{"compound": "Hf3SnS8", "space_group": "P2/m", "method": "PBE+D3(BJ)", "unit-cell volume [Å³]": 263.1, "number of atoms in the cell": 12, "volume per atom [Å³]": 21.92}
{"compound": "BeCdSi2P4", "space_group": "I-4", "method": "DFT-r2SCAN", "cell volume V [Å³]": 302.2, "number of atoms in the cell": 16}
{"compound": "Ti6Ge2Si", "space_group": "P-62m", "method": "DFT-r2SCAN", "unit cell volume (Z = 1) [Å³]": 144.5}
{"compound": "Cs2HgCl4", "space_group": "Pnma, No. 62", "method": "r2SCAN+rVV10", "unit cell volume (Z = 4) [Å³]": 963.5}
{"compound": "MgCd4SSe4", "space_group": "Imm2, No. 44", "method": "PET-OMat-S (machine-learned potential)", "unit cell volume [Å³]": 569.0, "number of formula units Z": 2}
{"compound": "C11H11F3N2O3S", "space_group": "P-1, No. 2", "method": "r2SCAN+rVV10", "unit cell volume (Z = 2) [Å³]": 623.1, "volume per atom [Å³]": 10.05}
{"compound": "Ta8Ni8GeSi7", "space_group": "Pm, No. 6", "method": "DFT-r2SCAN", "cell volume [Å³]": 320.2, "number of formula units Z": 1}
{"compound": "TiSTe", "space_group": "P3m1", "method": "PBE+D3(BJ)", "unit-cell volume [Å³]": 64.86, "number of atoms in the cell": 3, "volume per atom [Å³]": 21.62}